First-principles data

SrTiO3 (R-3)
functional: r2SCAN shifted to the HSE06 gap
static refractive index n(0): 2.02
ε_∞: 4.08
n at 589 nm: 2.07
optical birefringence (λ → ∞): 0.081
birefringence at 589 nm: 0.090
ν_d: 31
measured: SrTiO3 (Pm-3m): refractive index = 2.409 (single crystal, at 589 nm), electronic permittivity = 6.2 (from n squared); SrTiO3 (phase not stated): size of the birefringence = 0.001 (single crystal, 99% 18O-substituted, ferroelectric, approximate low-temperature maximum, zero field, rotating analyzer)

ZrIBr (P21/m)
functional: r2SCAN+rVV10 shifted to the HSE06 gap
static refractive index n(0): 3.31
ε_∞: 10.9
n at 589 nm: 3.04
optical birefringence (λ → ∞): 1.806
birefringence at 589 nm: 1.001
direct optical absorption onset E_onset at 1 μm⁻¹: 0.74 eV

CsRuInH6 (P312)
functional: r2SCAN shifted to the HSE06 gap
static refractive index n(0): 2.05
ε_∞: 4.19
n at 589 nm: 2.13
optical birefringence (λ → ∞): 0.193
birefringence at 589 nm: 0.242
ν_d: 17

Ra2Mn2OSe2F2 (I4/mmm)
functional: r2SCAN shifted to the HSE06 gap
static refractive index n(0): 2.16
ε_∞: 4.65
n at 589 nm: 2.25
optical birefringence (λ → ∞): 0.075
birefringence at 589 nm: 0.102
ν_d: 15

MgGa2S4 (magnesium thiogallate) (I-4)
functional: r2SCAN shifted to the HSE06 gap
static refractive index n(0): 2.21
ε_∞: 4.90
n at 589 nm: 2.30
optical birefringence (λ → ∞): 0.009
birefringence at 589 nm: 0.014
ν_d: 20

NaCaBi (P-62m)
functional: r2SCAN+rVV10 shifted to the HSE06 gap
static refractive index n(0): 3.26
ε_∞: 10.6
n at 589 nm: 4.58
optical birefringence (λ → ∞): 0.012
birefringence at 589 nm: 1.008
direct optical absorption onset E_onset at 1 μm⁻¹: 1.03 eV

NaTl(SO4)2 (C2/m)
functional: r2SCAN shifted to the HSE06 gap
static refractive index n(0): 1.70
ε_∞: 2.90
n at 589 nm: 1.74
optical birefringence (λ → ∞): 0.042
birefringence at 589 nm: 0.052
ν_d: 28

Ca3Bi2Te6 (R-3m)
functional: r2SCAN shifted to the HSE06 gap + SOC
static refractive index n(0): 4.09
ε_∞: 16.7
n at 589 nm: 4.07
optical birefringence (λ → ∞): 0.901
birefringence at 589 nm: 0.251
direct optical absorption onset E_onset at 1 μm⁻¹: 0.33 eV

TaMnRhGa (F-43m)
functional: r2SCAN shifted to the HSE06 gap
static refractive index n(0): 4.66
ε_∞: 21.7
n at 589 nm: 5.76
direct optical absorption onset E_onset at 1 μm⁻¹: 1.41 eV
calculated E_onset − E_g: 0.50 eV
direct optical absorption onset E_onset at 10 μm⁻¹: 1.86 eV

Na2BaSrBr6 (R3)
functional: r2SCAN+rVV10 shifted to the HSE06 gap
static refractive index n(0): 1.71
ε_∞: 2.94
n at 589 nm: 1.74
optical birefringence (λ → ∞): 0.014
birefringence at 589 nm: 0.015
ν_d: 35

Cs3Rb2PuO6 (C2/m)
functional: r2SCAN shifted to the HSE06 gap
static refractive index n(0): 1.91
ε_∞: 3.64
n at 589 nm: 1.98
optical birefringence (λ → ∞): 0.035
birefringence at 589 nm: 0.043
ν_d: 16

tetragonal silver iodide
functional: r2SCAN shifted to the HSE06 gap + SOC
static refractive index n(0): 2.29
ε_∞: 5.22
n at 589 nm: 2.46
optical birefringence (λ → ∞): 0.084
birefringence at 589 nm: 0.053
direct optical absorption onset E_onset at 1 μm⁻¹: 2.25 eV
measured: AgI (iodyrite, P63mc): size of the birefringence = 0.01 (single crystal, at 589 nm); AgI (phase not stated): refractive index = 2.22, electronic permittivity = 4.91 (low temperature)

SrPd4P6 (C2/c)
functional: r2SCAN shifted to the HSE06 gap
static refractive index n(0): 4.81
ε_∞: 23.1
n at 589 nm: 4.69
optical birefringence (λ → ∞): 0.213
birefringence at 589 nm: 0.738
direct optical absorption onset E_onset at 1 μm⁻¹: 0.51 eV

PbBeF4 (I41/amd)
functional: r2SCAN shifted to the HSE06 gap + SOC
static refractive index n(0): 1.61
ε_∞: 2.60
n at 589 nm: 1.63
optical birefringence (λ → ∞): 0.032
birefringence at 589 nm: 0.033
ν_d: 43
measured: PbBeF4 (phase not stated): refractive index = 1.612 (at 589 nm, least principal value)

Gd3CBr5 (P-1)
functional: r2SCAN+rVV10 shifted to the HSE06 gap
static refractive index n(0): 2.48
ε_∞: 6.13
n at 589 nm: 2.55
optical birefringence (λ → ∞): 0.105
birefringence at 589 nm: 0.240
direct optical absorption onset E_onset at 1 μm⁻¹: 1.12 eV

RbInW2O8 (P-3m1)
functional: r2SCAN shifted to the HSE06 gap
static refractive index n(0): 1.73
ε_∞: 3.00
n at 589 nm: 1.76
optical birefringence (λ → ∞): 0.041
birefringence at 589 nm: 0.043
ν_d: 41

C15H11BrF3NO2S (P2_1)
functional: r2SCAN+rVV10 shifted to the HSE06 gap
static refractive index n(0): 1.72
ε_∞: 2.97
n at 589 nm: 1.76
optical birefringence (λ → ∞): 0.159
birefringence at 589 nm: 0.180
ν_d: 27

Ca3NbN3 (Cmcm)
functional: r2SCAN shifted to the HSE06 gap
static refractive index n(0): 3.11
ε_∞: 9.64
optical birefringence (λ → ∞): 1.616
birefringence at 589 nm: 1.493
direct optical absorption onset E_onset at 1 μm⁻¹: 1.20 eV

MgV2O2(BO3) (Pbam)
functional: r2SCAN+U shifted to the HSE06 gap
static refractive index n(0): 2.33
ε_∞: 5.44
n at 589 nm: 3.03
optical birefringence (λ → ∞): 0.703
birefringence at 589 nm: 1.590
direct optical absorption onset E_onset at 1 μm⁻¹: 1.30 eV

LiNO2·H2O (P2_1/c)
functional: r2SCAN+rVV10 shifted to the HSE06 gap
static refractive index n(0): 1.53
ε_∞: 2.33
n at 589 nm: 1.54
optical birefringence (λ → ∞): 0.267
birefringence at 589 nm: 0.286
ν_d: 43

NiF3 (nickel trifluoride) (C2/m)
functional: r2SCAN+U+rVV10 shifted to the HSE06 gap
static refractive index n(0): 1.74
ε_∞: 3.03
n at 589 nm: 1.80
optical birefringence (λ → ∞): 0.324
birefringence at 589 nm: 0.373
ν_d: 17

triclinic K2Mo4O13
functional: r2SCAN shifted to the HSE06 gap
static refractive index n(0): 2.03
ε_∞: 4.12
n at 589 nm: 2.09
optical birefringence (λ → ∞): 0.042
birefringence at 589 nm: 0.046
ν_d: 24

Tl5LaS4 (C2/m)
functional: r2SCAN+rVV10 shifted to the HSE06 gap
static refractive index n(0): 3.00
ε_∞: 9.02
n at 589 nm: 3.89
optical birefringence (λ → ∞): 0.102
birefringence at 589 nm: 0.532
direct optical absorption onset E_onset at 1 μm⁻¹: 1.93 eV

Rb2OsF6 (P-3m1)
functional: r2SCAN shifted to the HSE06 gap
static refractive index n(0): 1.56
ε_∞: 2.42
n at 589 nm: 1.57
optical birefringence (λ → ∞): 0.031
birefringence at 589 nm: 0.033
direct optical absorption onset E_onset at 1 μm⁻¹: 3.76 eV

V4SiSe4S4 (F-43m)
functional: r2SCAN shifted to the HSE06 gap
static refractive index n(0): 3.16
ε_∞: 10.0
n at 589 nm: 2.70
direct optical absorption onset E_onset at 1 μm⁻¹: 1.53 eV
calculated E_onset − E_g: 0.11 eV
direct optical absorption onset E_onset at 10 μm⁻¹: 1.69 eV

C14H22Cl4N4 (P-1)
functional: r2SCAN+rVV10 shifted to the HSE06 gap
static refractive index n(0): 1.71
ε_∞: 2.93
n at 589 nm: 1.75
optical birefringence (λ → ∞): 0.217
birefringence at 589 nm: 0.238
ν_d: 30

CrMoF6 (R-3)
functional: r2SCAN+U shifted to the HSE06 gap
static refractive index n(0): 1.64
ε_∞: 2.70
n at 589 nm: 1.67
optical birefringence (λ → ∞): 0.018
birefringence at 589 nm: 0.022
ν_d: 34

Li4ZnNpO6 (C2)
functional: r2SCAN shifted to the HSE06 gap
static refractive index n(0): 1.99
ε_∞: 3.96
n at 589 nm: 2.04
optical birefringence (λ → ∞): 0.070
birefringence at 589 nm: 0.077
ν_d: 29

Ca4N2ClF (R-3m)
functional: r2SCAN shifted to the HSE06 gap
static refractive index n(0): 2.04
ε_∞: 4.15
n at 589 nm: 2.13
optical birefringence (λ → ∞): 0.013
birefringence at 589 nm: 0.008
ν_d: 14

Li2TlAlSe4 (I-4)
functional: r2SCAN+rVV10 shifted to the HSE06 gap
static refractive index n(0): 2.45
ε_∞: 5.98
n at 589 nm: 2.74
optical birefringence (λ → ∞): 0.013
birefringence at 589 nm: 0.024
direct optical absorption onset E_onset at 1 μm⁻¹: 2.45 eV

LiBaBS3 (P21/c)
functional: r2SCAN shifted to the HSE06 gap
static refractive index n(0): 2.13
ε_∞: 4.53
n at 589 nm: 2.21
optical birefringence (λ → ∞): 0.218
birefringence at 589 nm: 0.251
ν_d: 19

RbLi2SeCl (I4mm)
functional: r2SCAN+rVV10 shifted to the HSE06 gap
static refractive index n(0): 1.82
ε_∞: 3.31
n at 589 nm: 1.87
optical birefringence (λ → ∞): 0.007
birefringence at 589 nm: 0.012
ν_d: 24